[r2SCAN meta-GGA] Ti₄RuIr₃ (Fmmm): mean Bader basin volume (Ti) = 8.9 Å³, mean Bader basin volume (Ru) = 18.7 Å³, mean Bader basin volume (Ir) = 21.2 Å³
[r2SCAN+rVV10] Ca2RhB (R3m): mean Bader basin volume (Ca) = 19.7 Å³, mean Bader basin volume (Rh) = 26.7 Å³, mean Bader basin volume (B) = 13.3 Å³
[r2SCAN meta-GGA] Ti₃Ge (I-4): mean Bader basin volume (Ti) = 14.2 Å³, mean Bader basin volume (Ge) = 24.5 Å³
[r2SCAN+U] Ca2HfWO6 (P21/c): mean Bader basin volume (Ca) = 11.6 Å³, mean Bader basin volume (Hf) = 9.8 Å³, mean Bader basin volume (W) = 11.0 Å³, mean Bader basin volume (O) = 13.3 Å³
[r2SCAN meta-GGA] Ca₅Ag₄ (P2₁/c): mean Bader basin volume (Ca) = 16.6 Å³, mean Bader basin volume (Ag) = 42.2 Å³
[r2SCAN meta-GGA] ThRh₂B₂C (I4/mmm): mean Bader basin volume (Th) = 19.4 Å³, mean Bader basin volume (Rh) = 16.0 Å³, mean Bader basin volume (B) = 5.5 Å³, mean Bader basin volume (C) = 13.9 Å³
[r2SCAN+rVV10] C₁₆H₁₈ClNO (P-1): mean Bader basin volume (C) = 9.2 Å³, mean Bader basin volume (H) = 6.4 Å³, mean Bader basin volume (O) = 18.3 Å³, mean Bader basin volume (N) = 14.1 Å³, mean Bader basin volume (Cl) = 31.0 Å³
[r2SCAN meta-GGA] Ca2Rh4CuAs3 (P-4m2): mean Bader basin volume (Ca) = 13.1 Å³, mean Bader basin volume (Rh) = 19.5 Å³, mean Bader basin volume (Cu) = 13.5 Å³, mean Bader basin volume (As) = 18.7 Å³
[r2SCAN meta-GGA] Zn2Ge3O8 (C2/m): mean Bader basin volume (Zn) = 9.9 Å³, mean Bader basin volume (Ge) = 6.1 Å³, mean Bader basin volume (O) = 12.1 Å³
[r2SCAN meta-GGA] YCuAl₃ (I4mm): mean Bader basin volume (Y) = 16.5 Å³, mean Bader basin volume (Cu) = 26.8 Å³, mean Bader basin volume (Al) = 15.7 Å³
[r2SCAN meta-GGA] CuZnAl (Imm2): mean Bader basin volume (Cu) = 15.7 Å³, mean Bader basin volume (Zn) = 15.2 Å³, mean Bader basin volume (Al) = 9.5 Å³
[r2SCAN meta-GGA] SrCu₂Ge (P6₃/mmc): mean Bader basin volume (Sr) = 20.7 Å³, mean Bader basin volume (Cu) = 17.9 Å³, mean Bader basin volume (Ge) = 24.7 Å³
[r2SCAN meta-GGA] Sr4AlSn3 (Pmm2): mean Bader basin volume (Sr) = 22.9 Å³, mean Bader basin volume (Al) = 39.7 Å³, mean Bader basin volume (Sn) = 48.3 Å³
[r2SCAN meta-GGA] Ba₂AgZn₂Al (Ibam): mean Bader basin volume (Ba) = 34.6 Å³, mean Bader basin volume (Ag) = 23.8 Å³, mean Bader basin volume (Zn) = 30.7 Å³, mean Bader basin volume (Al) = 18.6 Å³